First-principles data

## SrHfGe$_{2}$O$_{7}$ [C2], T = 300 K
r2SCAN results
cubic force at classical thermal amplitudes (% of harmonic): 15
four-phonon percentage of the total scattering rate of heat-carrying phonons: 14
percent of lattice heat conduction due to interband phonon tunneling: 10

## double perovskite Ba$_{2}$InNbO$_{6}$, T = 600 K
r2SCAN results
cubic force at classical thermal amplitudes (% of harmonic): 21
four-phonon percentage of the total scattering rate of heat-carrying phonons: 22
percent of lattice heat conduction due to interband phonon tunneling: 20

## CsV$_{3}$O$_{6}$(SeO$_{3}$)$_{2}$ [P6$_{3}$], T = 600 K
r2SCAN results
cubic force at classical thermal amplitudes (% of harmonic): 20
four-phonon percentage of the total scattering rate of heat-carrying phonons: 15
percent of lattice heat conduction due to interband phonon tunneling: 38

## Ba2AlTaO6 [R-3m], at 600 K
r2SCAN results
cubic force at classical thermal amplitudes (% of harmonic): 20
four-phonon percentage of the total scattering rate of heat-carrying phonons: 9
percent of lattice heat conduction due to interband phonon tunneling: 23

## hexagonal close-packed Al, T = 300 K
r2SCAN results
cubic force at classical thermal amplitudes (% of harmonic): 21
four-phonon percentage of the total scattering rate of heat-carrying phonons: 12
percent of lattice heat conduction due to interband phonon tunneling: 1

## PdSnF6 [P-31c], at 300 K
r2SCAN results
cubic force at classical thermal amplitudes (% of harmonic): 20
four-phonon percentage of the total scattering rate of heat-carrying phonons: 14
percent of lattice heat conduction due to interband phonon tunneling: 9

## Na$_{2}$MgSiO$_{4}$ [Pc], T = 300 K
r2SCAN results
cubic force at classical thermal amplitudes (% of harmonic): 16
four-phonon percentage of the total scattering rate of heat-carrying phonons: 10
percent of lattice heat conduction due to interband phonon tunneling: 8

## BaMgZnS$_{3}$ [Cmcm], T = 300 K
r2SCAN results
cubic force at classical thermal amplitudes (% of harmonic): 20
four-phonon percentage of the total scattering rate of heat-carrying phonons: 10
percent of lattice heat conduction due to interband phonon tunneling: 10